Calculated properties

With r2SCAN+rVV10, we obtain for orthorhombic Y2Te2S in Cmcm a unit cell volume (20 atoms) of 566.6 Å³. Calculations on hexagonal RuMnAs in P-62m with DFT-r2SCAN yield a cell volume (9 atoms) of 132.8 Å³ and a volume per atom of 14.76 Å³. Calculations on orthorhombic Ni2Co3Fe5 in Cmmm with EAM (force field) yield a cell volume V (Z = 2) of 227.5 Å³. With DFT-r2SCAN, we obtain for tetragonal Fe2SiB2 in P4/mbm a unit cell volume (10 atoms) of 84.90 Å³. Calculations on orthorhombic AuPd2Mg3H3 in Pmmm with DFT-r2SCAN yield a conventional cell volume (Z = 1) of 110.0 Å³ and a volume per atom of 12.22 Å³. Calculations on cubic SnOS in P2_13 with DFT-PBE (remark: doubtful) yield a unit cell volume of 195.8 Å³ and a number of atoms in the cell of 12. With DFT-r2SCAN, we obtain for orthorhombic AlCo5Sc12 in Immm a unit-cell volume of 690.1 Å³ and a number of formula units Z of 2. With SevenNet-l3i5 (machine-learned potential), we obtain for Re5Si in Cmmm a unit cell volume of 176.6 Å³ and a number of formula units Z of 2. Calculations on orthorhombic Ti4GaGe2SbO16 in Pmma with r2SCAN+rVV10 yield a cell volume (Z = 2) of 490.1 Å³. With SCAN, we obtain for monoclinic Al2LuScS6 in P2_1/c a volume of the unit cell of 398.0 Å³ and a number of formula units Z of 2. Calculations on V2O5 in Pmm2 with DFT (LDA) yield a conventional cell volume of 142.0 Å³ and a number of formula units Z of 2. Calculations on cubic GaOsNbSr in F-43m with PET-MAD-S 1.6+D3(BJ) (machine-learned potential) yield a volume of the unit cell of 283.9 Å³ and a number of formula units Z of 4. Calculations on Sc2MnAlB2 in Cm with DFT-r2SCAN yield a unit cell volume of 525.6 Å³ and a number of atoms in the cell of 36. Calculations on trigonal Ga2InPAs2 in P3m1 with DFT (LDA) yield a volume of the conventional unit cell (6 atoms) of 138.6 Å³. Calculations on hexagonal CaKCO3F in P-6m2 with DFT-r2SCAN yield a volume of the conventional unit cell (7 atoms) of 99.58 Å³ and a volume per atom of 14.23 Å³. Calculations on orthorhombic ZnCd2S2Se in Imm2 with vdW-DF yield a volume of the unit cell (12 atoms) of 320.6 Å³.